First-principles data

Within r2SCAN meta-GGA, MgIr2 (space group P6_3/mmc) is found to have an unscreened intraband plasma energy of 4.57 eV, a minimum principal-axis bare plasma energy ħω_p,min of 4.13 eV, a lowest plasmon frequency of 16.74 eV, a Q_LSP (−ε′/ε″) at 633 nm of 0.01, a fraction of incident sunlight absorbed by an opaque specimen of 37 % and a light transmittance τ_v of a 10 nm layer of 13 %.
Within HSE06 hybrid DFT, TlLaBr (space group P-3m1) is found to have a calculated E_g (direct) of 1.36 eV, a calculated E_gap with SO coupling of 0.45 eV and a calculated minimum direct band gap with spin-orbit coupling of 0.97 eV.
Within r2SCAN meta-GGA, Pd6Au5As (space group Immm) is found to have a plasma energy ħω_p of 4.39 eV, a root-mean-square Fermi velocity of 6.46 ×10⁵ m/s, a ρ_0λ product of 17.2 ×10⁻¹⁶ Ω m², a smallest principal plasma frequency of 4.02 eV, a Drude plasma energy (maximum over directions) of 4.72 eV and a resistivity scaling figure of merit ρλ for the best axis of 15.1 ×10⁻¹⁶ Ω m².
Sr3Au4Si4 (space group Immm) was studied in r2SCAN meta-GGA, where its reflectance at 450 nm equals 40 %, its reflectance at 550 nm equals 54 %, its reflectance at 633 nm equals 52 % and its reflectance at 650 nm equals 52 %.
Ca3Ga2As4 (space group C2/c) was studied in GGA-PBEsol, where its conduction-band effective mass equals 0.32 m0.
Within r2SCAN meta-GGA, IrInGe (space group P4/nmm) is found to have a ρλ figure of merit along the worst transport axis of 13.8 ×10⁻¹⁶ Ω m².
Within r2SCAN meta-GGA, Hf4RhIr2 (space group R-3m) is found to have a plasma energy ħω_p of 4.21 eV, a root-mean-square Fermi velocity of 4.71 ×10⁵ m/s, a ρ_0λ product of 14.5 ×10⁻¹⁶ Ω m², a smallest principal plasma frequency of 4.10 eV, a Drude plasma energy (maximum over directions) of 4.42 eV and a resistivity scaling figure of merit ρλ for the best axis of 12.9 ×10⁻¹⁶ Ω m².
beta1-Ni3Si (+1% uniaxial strain parallel to [110]) was studied in r2SCAN-L, where its average DOS within approximately ±0.2 eV of the Fermi level equals 0.583 states/eV per atom, its average v_F equals 1.488 10⁵ m/s, its energy relative to the unstrained structure equals 0.870 meV per atom and its uniaxial stress (tension positive) equals 2.783 GPa.
Ba12Pd5Cu (space group C2/m) was studied in r2SCAN+rVV10, where its g(E_F) equals 0.59 per eV per atom.
AgCu2GeS4 (space group I-42m) was studied in r2SCAN meta-GGA (remark: metallic, and in good metals electrons carry most of the heat), where its K/μ equals 3.27, its P-wave velocity V_P equals 4.84 km s⁻¹, its transverse wave speed c_T equals 2.26 km s⁻¹, its Debye sound velocity v_D equals 2.54 km s⁻¹, its Debye characteristic temperature equals 282 K and its κ_min equals 0.72 W m⁻¹ K⁻¹.
KSc5S8 (space group C2/m) was studied in r2SCAN meta-GGA, where its average QTAIM atomic volume of K equals 24.1 Å^3, its average QTAIM atomic volume of Sc equals 10.1 Å^3 and its average QTAIM atomic volume of S equals 30.2 Å^3.
Within r2SCAN with HSE06 band edges, substitutional Tm on the Cu site in orthorhombic copper zinc silicon sulfide (space group #31) (in the growth that favours it most) is found to have a formation energy with the Fermi level at midgap of 3.55 eV.
Within r2SCAN meta-GGA, V6MnNi (space group Pm-3) is found to have an absorption cross section per unit volume of a small sphere in water from 400 to 700 nm of 11 μm²/μm³ and an absorption cross section per unit volume of a small sphere in water from 700 to 1350 nm of 2.6 μm²/μm³.
Ag2GaIO6 (space group R3) was studied in r2SCAN+rVV10, where its E_f equals -0.8 eV per atom.
Be vacancy in Zn3BeSe4 (space group P-43m) was studied in r2SCAN with HSE06 band edges, where its full width at half maximum of the emission band at 300 K for electron capture at charge -1 equals 0.35 eV.
Within r2SCAN meta-GGA, Na4AuTl (space group Fmmm) is found to have an incompressibility of 21 GPa.
MgRuF6 (space group R-3) was studied in r2SCAN meta-GGA, where its G-modulus equals 29.9 GPa, its Young's modulus E equals 66.6 GPa, its Poisson's ratio σ equals 0.11, its density ρ equals 3.97 g/cm^3, its bulk modulus under hydrostatic loading equals 24.4 GPa and its universal anisotropy index A^U equals 3.0.
Fr2P3 (space group Fmmm) was studied in r2SCAN+rVV10 shifted to the HSE06 gap, where its calculated onset energy in excess of the band gap E_g equals 0.47 eV, its lowest photon energy with direct absorption coefficient α_dir ≥ 10 μm⁻¹ equals 2.02 eV, its absorption coefficient at 589 nm from direct transitions equals 19 per μm and its ideal PCE at 0.5 μm absorber thickness (direct transitions only) equals 20.7 %.
lonsdaleite Ge (-1.5% uniaxial strain parallel to [1-100]) was studied in B3LYP, where its calculated band gap E_g equals 0.9 eV.
Within r2SCAN meta-GGA, Nd2US5 (space group Pnma) is found to have an incompressibility of 77 GPa.
TiMnCoGa (space group Pmmm) was studied in r2SCAN meta-GGA, where its titanium electric field gradient (V_zz) equals -1.09 ×10²¹ V/m², its η_Q(Ti) equals 0.07, its Ti NQCC (absolute value) equals 6.50 MHz, its max. NQR freq. (Ti) equals 1.39 MHz, its manganese electric field gradient (V_zz) equals 2.55 ×10²¹ V/m² and its η_Q(Mn) equals 0.59.
Within r2SCAN+rVV10 with HSE06 band edges, trigonal CaZn2As2(0001)/zinc-blende BN(110) is found to have a barrier height for holes going from CaZn2As2 to BN of 3.49 eV and a barrier height for electrons going from BN to CaZn2As2 of -1.08 eV.
Within r2SCAN+rVV10, AuAsSe (space group P2_1/c) is found to have an energy above hull (E_hull) of 21 meV per atom, a cohesive energy per atom of 3.27 eV per atom, a density ρ of 8.14 g/cm^3 and a ΔE_f with SOC of -0.086 eV per atom.
SrCePd2Sn4 (space group Amm2) was studied in r2SCAN meta-GGA, where its Ce 5d orbital occupancy per atom equals 2.0, its barycentre of the filled part of the Ce 5d band referenced to the Fermi energy equals -2.18 eV, its Ce 4f orbital occupancy per atom equals 1.2, its barycentre of the filled part of the Ce 4f band referenced to the Fermi energy equals -0.62 eV, its Pd 4d orbital occupancy per atom equals 9.4 and its barycentre of the filled part of the Pd 4d band referenced to the Fermi energy equals -3.52 eV.
Within DFT-LDA, La4Sn2O(100) surface (space group I4/mmm) (4.8 Å thick film) is found to have a work function Φ of 2.8 eV.
Within r2SCAN+rVV10, R-3m RbHoO2(10-14) on Cmcm Ta3N5(001) is found to have a work of interfacial separation of 1.56 J m⁻², a minimum distance across the interface d_min of 1.96 Å and an interface dipole (ID) of -2.67 eV.
The H_i defect in ilmenite-type ZnTiO3 (space group R-3) was studied in DD-RSH-CAM, where its 0–0 transition energy for hole capture starting from charge state 0 equals 4.49 eV, its Franck–Condon relaxation energy on hole trapping by the 0 charge state equals 1.12 eV, its average phonon energy ⟨ħω⟩ for hole trapping at a defect of charge 0 equals 81 meV, its Huang–Rhys factor S (lower bound, hole capture, q = 0) equals 14.0, its classical hole capture barrier (q = 0) equals 2.53 eV and its peak emission energy E_em for hole capture at charge 0 (if radiative) equals 3.37 eV.
Ag2GeTe2Se (space group Cmc2_1) was studied in r2SCAN+rVV10 shifted to the HSE06 gap, where its calculated onset energy in excess of the band gap E_g equals 0.20 eV, its lowest photon energy with direct absorption coefficient α_dir ≥ 10 μm⁻¹ equals 1.27 eV, its absorption coefficient at 589 nm from direct transitions equals 19 per μm and its ideal PCE at 0.5 μm absorber thickness (direct transitions only) equals 16.7 %.
Ba substituting for La in SrLaRu2Ge2 (space group P4mm) (1 in 4) was studied in HSE06 hybrid DFT, where its ΔE_sub equals 0.8 eV.
hexagonal Ti3Se4(10-10) on cubic CdSe(110) was studied in r2SCAN+rVV10 with HSE06 band edges (remark: this method failed a lab check: a barrier's change between two metals on one substrate), where its n-type barrier height equals -0.21 eV and its p-type barrier height equals 1.60 eV.
SrBi2O4(201) surface (space group C2/m) (terminated by Bi over O, from the bulk band edges) was studied in HSE06 hybrid DFT, where its valence band maximum below the vacuum level equals 5.2 eV.
Within r2SCAN meta-GGA, the (Li_Zn–V_Zn) defect complex in InGaZnO4 (space group P2/m) (chemically ordered alloy) (remark: the host may rearrange around Li_Zn–v_Zn(0)) is found to have a (0/2-) thermodynamic transition level above the valence band edge of 0.55 eV.